DFT results

[r2SCAN+rVV10 with HSE06 band edges] LiCl(100) on a BeSe(100) substrate: ΔEv (LiCl relative to BeSe) = -3.56 eV, ΔEc (LiCl relative to BeSe) = 0.993 eV
[r2SCAN+rVV10] CrPSe3 (space group P-1): total magnetic moment per atom = 0.60 μB/atom
[r2SCAN+rVV10] Pt2B(0001) covered by Cr3C(010): ideal work of separation (W_sep) = 5.25 J/m^2, shortest distance across the interface = 2.53 Å, work function of Cr3C minus that of Pt2B = -0.66 eV
[r²SCAN] AlB2-type B2Lu: compression modulus = 183 GPa
[HSE06] GeNaSe2 (space group P2/m): calculated band gap Eg = 1.10 eV
[r²SCAN] GaNiTa (space group Cmcm), -2% biaxial strain in the (010) plane: longest Ta–neighbour distance in the first coordination sphere = 2.937 Å, lattice strain perpendicular to the (010) planes = 2.792 %
[r²SCAN] HfMo3Mn8 (space group P3m1): calculated band gap including spin-orbit coupling = 0.00 eV
[r2SCAN+rVV10] I12MnTb7 (space group R-3), at 300 K: κL along a = 0.68 W/m·K, lattice thermal conductivity along [010] = 0.68 W/m·K, lattice thermal conductivity along the c axis = 0.61 W/m·K
[r2SCAN with HSE06's shift] amorphous Nb–La–Ti–O (16 at.% Nb, 12.4 at.% La, 4.3 at.% Ti and 67.3 at.% O) (remark: a learned potential made the glass): calculated band gap energy by the Tauc method = 4.527 eV, index of refraction at 633 nm = 2.108
[r²SCAN] BaGa3Ge (space group I4mm): electric field gradient Vzz at Ba = 2.90 ×10²¹ V/m², EFG asymmetry (Ba) = 0.00, absolute value of the nuclear quadrupole coupling constant of barium = 16.5 MHz, position of the highest-frequency peak in the barium NQR spectrum = 8.27 MHz, electric field gradient Vzz at Ge = -0.11 ×10²¹ V/m², EFG asymmetry (Ge) = 0.00
[r²SCAN] CuMgZn (space group Imma), (103) slab: surface energy γ = 1.35 J/m^2
[r²SCAN] RbGa7 (space group R-3m): elastic constant C11 = 77.1 GPa, elastic constant C12 = 47.6 GPa, elastic constant C13 = 17.6 GPa, elastic constant C33 = 91.2 GPa, elastic constant C44 = 26.1 GPa, elastic constant C14 = -2.5 GPa
[HSE06] HfxTi1−xSe2 (x = 0.741) (space group P-3m1), statistically disordered mixed crystal: calculated band gap including spin-orbit coupling = 0.66 eV, calculated min. direct Eg (sampled k-points) = 2.19 eV
[r2SCAN+rVV10] Cs2SnTe6U2 (space group C2/m): opposite-spin valence band edge below the VBM = 0.34 eV, conduction band edge splitting ΔEc between spin channels = 1.43 eV
[r2SCAN+U+rVV10] Br6InNiTl (space group P312): nearest-neighbour Ni–Br distance = 2.57 Å, nearest-neighbour In–Br distance = 2.68 Å, nearest-neighbour Tl–Br distance = 3.25 Å
[r²SCAN] B2O6Sr3 (space group Pnnm): formation energy = -3.04 eV per atom